a-DyTaO₄/4H-SiC stack by r²SCAN with hybrid band edges (remark: a learned potential made the glass; 4f levels left out) => ΔE_v (barrier for holes) 2.337 eV